r²SCAN+U and HSE06 gives triclinic TiRhF₆ [P-1, #2] a max. polar LO freq. of 737 cm^-1. r²SCAN gives monoclinic HfPbGeO₅ [C2/c, #15] a ⟨q_Bader⟩(Pb) of 1.47 e, a ⟨q_Bader⟩(Hf) of 2.76 e, a ⟨q_Bader⟩(Ge) of 2.47 e and a ⟨q_Bader⟩(O) of -1.34 e. r²SCAN+rVV10 gives triclinic C₂₆H₁₈Cl₆FeN₁₀S₂ [P-1, #2] a mh at 5° to [100] of 20 m0. r²SCAN+D3(BJ) predicts that monoclinic CaN₂Cl₂ [C2/m, #12] (+1.6% (001) biaxial strain) has a V/N of 26 Å3/atom. HSE gives the complex formed by a La dopant on a Ca site and a F interstitial (La_{Ca}–Fᵢ) in fluorite CaF₂ (remark: the host may rearrange around La_Ca–F_i(-2); another spin is within 0.1 eV) a total magnetisation (charge state -2) of 0 μ_B. r²SCAN predicts that tetragonal Ga₄PtBa₄ [P4₂/nmc, #137] has a number of electrons in occupied 4p states per Ga atom of 2.6 and an occupied Ga 4p band centre relative to EF of -1.94 eV. r²SCAN+U predicts that monoclinic Fe₃(HPO₄)₄·4H₂O [P2₁/c, #14] has a total magnetic moment per atom of 0.0 μB/atom. r²SCAN gives Mg4In4Ga [I4/mmm] a Vzz(Mg) of -0.09 ×10²¹ V/m², a ηQ(Mg) of 0.08, a magnitude of CQ(Mg) of 0.419 MHz, a highest Mg NQR frequency of 0.125 MHz, a Vzz(In) of 4.26 ×10²¹ V/m² and a ηQ(In) of 0.10.